Calculated properties

Within PET-OMat-S (machine-learned potential), tetragonal AsCo2Cu2Sb [P4mm, no. 99] is found to have a volume of the unit cell of 86.63 Å³ and a number of formula units Z of 1.
Within r2SCAN, Nb3Re3Si2B [P-6] is found to have a cell volume of 127.4 Å³ and a number of formula units Z of 1.
C12H12MnN10O2 [P21/c] was studied in r2SCAN+rVV10, where its volume of the unit cell equals 732.6 Å³, its number of formula units Z equals 2 and its volume per atom equals 9.900 Å³.
Within r2SCAN, hexagonal Cu3Ir [P63/mmc, no. 194] is found to have a volume of the conventional unit cell of 98.42 Å³ and a number of atoms in the cell of 8.
Within LDA, cubic CoHfMnRh [F-43m, no. 216] is found to have a volume of the conventional unit cell (16 atoms) of 220.4 Å³.
hexagonal C3TaW2 [P-62m, no. 189] was studied in r2SCAN, where its cell volume V (Z = 1) equals 64.50 Å³ and its volume per atom equals 10.75 Å³.
Within r2SCAN, LaSb2O4Cl [P4/mmm] is found to have a cell volume (8 atoms) of 133.9 Å³.
Within r2SCAN, monoclinic AgLa2Nb [P21/c, no. 14] is found to have a unit-cell volume of 2221 Å³ and a number of formula units Z of 20.
K2Mg3PbP4 [C222] was studied in PET-OMat-S (machine-learned potential), where its conventional cell volume (Z = 2) equals 541.9 Å³.
Within r2SCAN, CeCo2Ni2Si [Amm2] is found to have a cell volume V of 167.3 Å³ and a number of atoms in the cell of 12.
triclinic CuGaHg2STe3 [P1, no. 1] was studied in LDA, where its unit cell volume equals 219.6 Å³, its number of atoms in the cell equals 8 and its volume per atom equals 27.45 Å³.
Within MACE-MPA-0 (machine-learned potential), trigonal GaN3Sc2 [P3m1, no. 156] is found to have a unit cell volume (Z = 2) of 162.6 Å³.
Within r2SCAN, trigonal Mg4O9V2 [P-3c1, no. 165] is found to have a cell volume of 297.3 Å³, a number of formula units Z of 2 and a volume per atom of 9.910 Å³.
BiGeTe3 [P-31m] was studied in r2SCAN+rVV10, where its volume of the conventional unit cell equals 340.4 Å³ and its number of atoms in the cell equals 10.
Within r2SCAN+D3(BJ), tetragonal water [I41/amd, no. 141] is found to have a cell volume of 141.8 Å³ and a number of formula units Z of 8.
Within MACE-MPA-0 (machine-learned potential), Al2NP [R3m] is found to have a cell volume (hexagonal axes, 12 atoms) of 181.9 Å³ and a volume per atom of 15.16 Å³.
Within r2SCAN, luzonite AsCu3S4 is found to have a volume of the unit cell (16 atoms) of 289.9 Å³.
orthorhombic CsF2ITl [Imm2, no. 44] was studied in r2SCAN+D3(BJ), where its cell volume equals 606.5 Å³ and its number of formula units Z equals 4.
SrPdAuSi2 [I-4m2] was studied in PBEsol, where its cell volume (10 atoms) equals 186.8 Å³.
Within PBEsol, Ba2Sc2O5 [P4/mmm] is found to have a volume of the conventional unit cell (9 atoms) of 138.8 Å³.
Within r2SCAN, tetragonal AlAs4Ga2In [I-42m, no. 121] is found to have a unit cell volume of 385.7 Å³ and a number of atoms in the cell of 16.
tetragonal CdSeTe2Zn2 [I-4m2, no. 119] was studied in vdW-DF3-opt2, where its unit-cell volume equals 343.5 Å³, its number of formula units Z equals 2 and its volume per atom equals 28.63 Å³.
tetragonal CoNi2Ta [I4/mmm, no. 139] was studied in r2SCAN, where its cell volume (Z = 2) equals 95.44 Å³.
Within r2SCAN+U, orthorhombic Ce2O6U [Immm, no. 71] is found to have a unit cell volume of 244.3 Å³ and a number of formula units Z of 2.